Q: What does r2SCANh give for Li3BO3 in P21/c?
A: The unit cell volume (Z = 4) is 238.6 Å³.

Q: What does r²SCAN give for rhombohedral N3H12KSn4F12 in R3?
A: The conventional cell volume (hexagonal axes, 96 atoms) is 1267 Å³.

Q: What does LDA give for monoclinic Au2Ag3 intermetallic in C2/m?
A: The unit-cell volume (10 atoms) is 162.5 Å³.

Q: What does r2SCAN+rVV10 give for orthorhombic CsTiNbO5 (cesium titanium niobium oxide) in Pnma?
A: The volume of the unit cell is 488.0 Å³ and the number of formula units Z is 4.

Task: estimate the PBEsol result for monoclinic AgIn8Bi2 intermetallic in C2/m.
Answer: unit cell volume 568.8 Å³ and number of formula units Z 2

Q: What does r2SCAN+U give for monoclinic La2CoFeO6 (lanthanum cobalt iron oxide) in C2/m?
A: The volume of the unit cell is 237.0 Å³, the number of formula units Z is 2 and the volume per atom is 11.85 Å³.

Task: estimate the r²SCAN result for rhombohedral Sc4Pt2AgZn intermetallic in R-3m.
Answer: unit cell volume (hexagonal axes, 24 atoms) 438.5 Å³

Q: What does SevenNet-l3i5+D3(BJ) (machine-learned potential) give for monoclinic C6HI2N3O6 in C2?
A: The conventional cell volume (36 atoms) is 537.2 Å³.

Q: What does r2SCAN+D4 give for La4Bi2Te3 in P-3m1?
A: The conventional cell volume (9 atoms) is 349.5 Å³ and the volume per atom is 38.83 Å³.

Task: estimate the r2SCANh result for layered perovskite Cs3Sb2Br9.
Answer: conventional cell volume (Z = 1) 539.0 Å³ and volume per atom 38.50 Å³

Q: What does PET-OMat-S (machine-learned potential) give for V11Ir in Immm?
A: The volume of the conventional unit cell (Z = 2) is 322.4 Å³.

Task: estimate the r²SCAN result for hexagonal LiB (lithium boride) in P63/mmc.
Answer: unit-cell volume (4 atoms) 43.20 Å³ and volume per atom 10.80 Å³

Q: What does HSE06 give for hexagonal Ag5Sn intermetallic in P-62m?
A: The unit cell volume (6 atoms) is 111.4 Å³ and the volume per atom is 18.56 Å³.

Task: estimate the r²SCAN result for Cu3Ge15O26 in Pm.
Answer: volume of the unit cell (Z = 1) 448.8 Å³

Q: What does MACE-MPA-0 (machine-learned potential) give for rhombohedral Hf4Zr3N7 (hafnium zirconium nitride) in R-3m?
A: The volume of the conventional unit cell (hexagonal axes, Z = 3) is 500.3 Å³.

Q: What does PBE give for tetragonal Ni3Hf4Sb2As6 in P-4m2?
A: The conventional cell volume (Z = 1) is 270.2 Å³.

Task: estimate the HSE06 result for cubic TiW intermetallic in Fd-3m.
Answer: cell volume (16 atoms) 256.4 Å³

Q: What does r²SCAN give for GdPt2Ge2 in C2/m?
A: The conventional cell volume (20 atoms) is 373.0 Å³.

Task: estimate the PBEsol result for BaAg2Pd in Cmcm.
Answer: unit cell volume (16 atoms) 380.6 Å³

Q: What does r2SCAN+D3(BJ) give for hexagonal Ti3GaN2 (titanium gallium nitride) in P63/mmc?
A: The unit cell volume (Z = 2) is 138.9 Å³ and the volume per atom is 11.57 Å³.

Task: estimate the r²SCAN result for tetragonal Zr2HfSiO8 in P-42m.
Answer: unit cell volume (12 atoms) 126.4 Å³

Task: estimate the SevenNet-l3i5 (machine-learned potential) result for ZnSn2O5 in Cmcm.
Answer: cell volume V (Z = 4) 437.3 Å³

Q: What does r²SCAN give for orthorhombic La3Rh2Ag2Si4 (lanthanum rhodium silver silicide) in Immm?
A: The volume of the unit cell is 453.6 Å³ and the number of atoms in the cell is 22.

Task: estimate the rVV10 result for monoclinic Mo3VS7Se in Cm.
Answer: volume of the unit cell 447.2 Å³, number of atoms in the cell 24 and volume per atom 18.64 Å³

Task: estimate the optPBE-vdW result for tetragonal AlVGe (aluminum vanadium germanide) in P4/nmm.
Answer: unit cell volume (6 atoms) 94.70 Å³

Q: What does r²SCAN give for trigonal TiSiCSn in P3m1 (remark: doubtful)?
A: The unit cell volume is 145.2 Å³ and the number of atoms in the cell is 8.

Q: What does r2SCAN+rVV10+SOC give for orthorhombic TeSe3O8 in Ama2?
A: The unit cell volume (Z = 4) is 712.8 Å³ and the volume per atom is 14.85 Å³.

Task: estimate the r2SCAN+rVV10 result for Mg2SnSiP4 in I-4.
Answer: unit-cell volume 362.7 Å³ and number of formula units Z 2

Q: What does r²SCAN give for orthorhombic TaCu3Se2S2 in Cmm2?
A: The unit-cell volume (16 atoms) is 347.2 Å³.

Q: What does vdW-DF give for orthorhombic GeTiO4 in Cmmm?
A: The cell volume (Z = 2) is 128.1 Å³.

Task: estimate the PBE result for hexagonal Mn3Cu3Sn2 intermetallic in P-6m2.
Answer: unit cell volume 117.4 Å³, number of atoms in the cell 8 and volume per atom 14.67 Å³

Q: What does r2SCAN+U give for Co2O(PO4) in Imma?
A: The conventional cell volume (Z = 4) is 344.3 Å³.